DFT results

BGaN2 (P3m1), +1% biaxial strain in the (0001) plane | QSGW | calculated band gap: 5.57 eV
AuBa2CdZn4 (Pm) | r²SCAN | density of states within about 0.2 eV of the Fermi level: 0.621 states/eV per atom
AlBa2ScTe5 (Cmc2_1) | r2SCAN+rVV10 | gap slope with pressure: -96.7 meV/GPa | calculated gap slope with log volume: 3.17 eV | calculated least direct gap slope with log volume: 2.56 eV | hydrostatic bulk modulus: 32.8 GPa
SrGe2O5 (P-1) | rigid-ion Morse (force field) (remark: doubtful) | shear modulus (Hill average): 43.81 GPa | Young's modulus (Hill average): 118.8 GPa | highest zone-centre vibration of the computed cell: 895.8 cm⁻¹ | Poisson's ratio (Hill average): 0.356 | longitudinal speed of sound in a polycrystal: 6.123 km/s | transverse speed of sound in a polycrystal: 2.897 km/s
(110) NaCl-type CsH surface, top layer half a layer of CsH, then CsH, from the bulk band edges | r2SCAN+rVV10 | surface electron affinity: 0.85 eV
CdS4Tm2 (Fd-3m) | HSE (remark: 4f levels left out) | calculated least direct gap: 2.13 eV; vs experiment: optical gap = 2.4 eV (spinel, approximate, optical absorption)
In2SeTe (P3m1), P3m1 order with 0% unlike pairs | HSE06+D3 | calculated band gap: 0.91 eV
Zr2TeS3 (C2/m), electrons | HSE06 with spin–orbit coupling | highest power factor over relaxation time (300 K): 17 ×10¹⁰ W/(m K² s) | highest power factor over relaxation time (600 K): 44 ×10¹⁰ W/(m K² s) | highest power factor over relaxation time (900 K): 64 ×10¹⁰ W/(m K² s)
Al2GaN6Sc3 (Cm), -1.6% uniaxial strain along [001] | r²SCAN | mean electron mass: 0.78 m_e
N3WY (P2_1/m), nitrogen interstitial | DD-RSH-CAM (remark: further charges may be stable) | transition level above valence band (-1/-3): 2.60 eV | transition level below conduction band (-1/-3): 0.16 eV
Fe5ScTi4 (P4/mmm) | r²SCAN | mean Bader basin volume (Sc): 10.2 Å³ | mean Bader basin volume (Ti): 9.5 Å³ | mean Bader basin volume (Fe): 16.5 Å³
Er2O12W3 (Ia-3d) | PBE0 (remark: without LO-TO splitting) | top optical phonon: 1023 cm-1
C6H5ClN4 (P2_1/c) | r2SCAN+rVV10 | nearest neighbours (C–H): 1.08 Å | nearest neighbours (C–N): 1.33 Å | nearest neighbours (C–Cl): 1.69 Å
orthorhombic FeAs2(010)/monoclinic ZrSe3(001) junction | r2SCAN+rVV10 with HSE06 band edges | valence offset (film less substrate): -0.0798 eV | conduction offset (film less substrate): 0.297 eV
S2Se2SnSr3 (P3_1) | G0W0 with spin-orbit coupling | calculated band gap: 2.20 eV
Ir9PtV2 (P4/mmm) | r²SCAN | states at Fermi level with spin-orbit coupling: 0.79 per eV per atom | cohesive energy with spin-orbit coupling: 6.33 eV/atom
Ag3AlB8 (P6/mmm) | PET-OMAD-S (machine-learned potential) | lowest optical phonon at the zone centre (negative if imaginary): -82.07 cm⁻¹
CrLi4Mn3O16P4 (Pm) | r2SCAN+U | mean spins with what they induce (Cr): 4 μB
OZn (P3m1) | r²SCAN | energy of formation: -1.63 eV/atom; vs experiment: OZn (wurtzite, P63mc): formation enthalpy = -350.5 kJ/mol (298.15 K)
La6IrO12 (R-3), (11-20) surface, ending in La over O | r²SCAN | surface energy: 0.99 J/m2
As2Se3 (P-1), valence-band holes | r2SCAN with spin–orbit coupling | Seebeck coefficient at 900 K (doping 1e+18 per cm³): 652 μV/K | Seebeck coefficient at 900 K (doping 1e+19 per cm³): 456 μV/K | Seebeck coefficient at 900 K (doping 1e+20 per cm³): 261 μV/K | Seebeck coefficient at 900 K (doping 1e+21 per cm³): 93 μV/K
Mo3Al2GeSi3 (C2) | r²SCAN | reflectance (450 nm): 48 % | reflectance (550 nm): 47 % | reflectance (633 nm): 47 % | reflectance (650 nm): 47 %
Hf3ScSe8 (C2/m) | r2SCAN+rVV10 | nearest neighbours (Hf–Se): 2.66 Å | nearest neighbours (Sc–Se): 2.69 Å
CaCu4Pd8 (I4/mmm) | r²SCAN | electrons per atom (filled shells, Pd 4d): 9.5 | band centre from the Fermi level (filled shells, Pd 4d): -2.35 eV | electrons per atom (filled shells, Cu 3d): 9.8 | band centre from the Fermi level (filled shells, Cu 3d): -2.24 eV
Br9Cs3Cu2Sr (P-3m1) | r2SCAN+rVV10 shifted to the HSE06 gap | refractive index at long wavelengths: 3.17 | electronic permittivity: 10.1 | refractive index at 589 nm: 1.36 | birefringence at long wavelengths: 0.771 | birefringence at 589 nm: 0.691 | onset of direct absorption at 1 per μm: 0.65 eV
MoS4Sn (Pmmn) | rev-vdW-DF2 | density of states within about 0.4 eV of the Fermi level: 0.426 states/eV per atom
As4Ca3In2 (Pnnm) | HSE06 with spin–orbit coupling | undoped Seebeck coefficient (a, 600 K): -37 μV/K | undoped Seebeck coefficient (a, 900 K): 64 μV/K | undoped Seebeck coefficient (b, 600 K): -346 μV/K | undoped Seebeck coefficient (c, 600 K): -586 μV/K | undoped Seebeck coefficient (c, 900 K): -459 μV/K
ScPd5As (P4/mmm) | MACE-MPA-0 (machine-learned potential) (remark: without LO-TO splitting) | top optical phonon: 213 cm-1
glassy As40Ge25Se35 | r2SCAN+rVV10 (remark: a learned potential made the glass; this method failed its lab check; its conductivities tend to be low) | Allen-Feldman thermal conductivity (100 K): 0.156 W/(m K) | Allen-Feldman thermal conductivity (150 K): 0.167 W/(m K) | Allen-Feldman thermal conductivity (200 K): 0.171 W/(m K) | Allen-Feldman thermal conductivity (250 K): 0.174 W/(m K) | Allen-Feldman thermal conductivity (400 K): 0.176 W/(m K) | Allen-Feldman thermal conductivity (500 K): 0.177 W/(m K)
At6Rb2Ti (Fm-3m) | r2SCAN+rVV10 | nearest neighbours (Ti–At): 2.85 Å | nearest neighbours (Rb–At): 4.10 Å
AlB2N2P (P3m1) | rVV10 | bulk modulus: 88 GPa
BiRb6Sb (P-6m2) | HSE | calculated least direct gap: 0.58 eV | calculated band gap with spin-orbit coupling: 0.16 eV | calculated least direct gap with spin-orbit coupling: 0.20 eV